First-principles data

formula  symmetry  functional  refractive index at 589 nm (across c)  refractive index at 589 nm (along c)
Cs$_{2}$Rb$_{2}$OCl$_{2}$  I4/mmm, #139  r2SCAN+rVV10 shifted to the HSE06 gap  1.63  1.75